{"formula": "CuO6ScSi2", "sg": "R32, no. 155", "xc": "HSE06", "volume of the unit cell (hexagonal axes) [Å³]": 254.7, "number of formula units Z": 3}
{"formula": "Au3Ag2Cu2Sn2", "sg": "P3m1", "xc": "PBEsol", "cell volume V [Å³]": 153.2, "number of atoms in the cell": 9, "volume per atom [Å³]": 17.02}
{"formula": "Cr3Pd4", "sg": "I4/mmm, no. 139", "xc": "r2SCAN", "volume of the unit cell [Å³]": 187.4, "number of formula units Z": 2, "volume per atom [Å³]": 13.38}
{"formula": "molybdenum difluoride dioxide (MoO2F2)", "sg": "Cmcm, no. 63", "xc": "r2SCAN+rVV10", "unit cell volume (20 atoms) [Å³]": 249.8, "volume per atom [Å³]": 12.49}
{"formula": "Mg2PPd", "sg": "F-43m, no. 216", "xc": "r2SCAN", "unit cell volume (16 atoms) [Å³]": 264.0}
{"formula": "CrIr6V", "sg": "P4/mmm, no. 123", "xc": "PBEsol", "cell volume (8 atoms) [Å³]": 108.7}
{"formula": "BaBr2O4", "sg": "Ccce, no. 68", "xc": "PBEsol+D3(BJ)", "remark": "doubtful: it relaxed to a cell whose proportions differ from the given one's by over 8%", "cell volume [Å³]": 480.1, "number of formula units Z": 4}
{"formula": "Al3Cr4Ta", "sg": "P4/mmm, no. 123", "xc": "r2SCAN", "cell volume (Z = 1) [Å³]": 114.8}
{"formula": "AlPtRuZn", "sg": "F-43m, no. 216", "xc": "HSE06", "unit-cell volume [Å³]": 216.7, "number of atoms in the cell": 16}
{"formula": "α-AuTi", "xc": "rSCAN", "cell volume (4 atoms) [Å³]": 67.44, "volume per atom [Å³]": 16.86}
{"formula": "lithium tetrahydridogallate (LiGaH4)", "sg": "Cmcm, no. 63", "xc": "r2SCAN", "unit cell volume [Å³]": 270.0, "number of atoms in the cell": 24, "volume per atom [Å³]": 11.25}
{"formula": "indium (In)", "sg": "P6/mmm, no. 191", "xc": "PBEsol", "unit cell volume (1 atom) [Å³]": 26.46}
{"formula": "CoMo2S4", "sg": "C2/m, no. 12", "xc": "PBE", "unit cell volume [Å³]": 213.2, "number of atoms in the cell": 14}
{"formula": "AlIn4P3Sb2", "sg": "Imm2, no. 44", "xc": "r2SCAN", "unit cell volume (20 atoms) [Å³]": 561.5}
{"formula": "Co2FeIn", "sg": "P4/mmm, no. 123", "xc": "r2SCAN", "unit cell volume (4 atoms) [Å³]": 52.97}
{"formula": "phi-AgIn2", "sg": "I4/mcm, no. 140", "xc": "r2SCAN", "conventional cell volume (Z = 4) [Å³]": 269.3}
{"formula": "HgGa4P4Te", "sg": "R3m", "xc": "HSE06", "cell volume (hexagonal axes) [Å³]": 681.4, "number of atoms in the cell": 30, "volume per atom [Å³]": 22.71}
{"formula": "Ra2BaPoO6", "sg": "Fm-3m", "xc": "PBEsol", "volume of the unit cell [Å³]": 735.2, "number of formula units Z": 4}
{"formula": "O5TaV", "sg": "Pm, no. 6", "xc": "PBEsol", "unit-cell volume [Å³]": 86.33, "number of atoms in the cell": 7}
{"formula": "CuO4Sn3", "sg": "Amm2, no. 38", "xc": "r2SCAN+rVV10", "unit-cell volume (Z = 2) [Å³]": 271.1}
{"formula": "barium sulfate (BaSO4)", "sg": "Pnma, no. 62", "xc": "PBEsol", "unit cell volume (24 atoms) [Å³]": 342.2, "volume per atom [Å³]": 14.26}
{"formula": "Ge2LaSi3", "sg": "Imm2, no. 44", "xc": "SOGGA11", "volume of the conventional unit cell (12 atoms) [Å³]": 241.3}
{"formula": "Co12Li2P7", "sg": "P-6, no. 174", "xc": "r2SCAN", "volume of the conventional unit cell (21 atoms) [Å³]": 231.8}
{"formula": "Cd2MgS4Sn", "sg": "Imm2, no. 44", "xc": "r2SCAN+rVV10", "cell volume [Å³]": 402.6, "number of formula units Z": 2}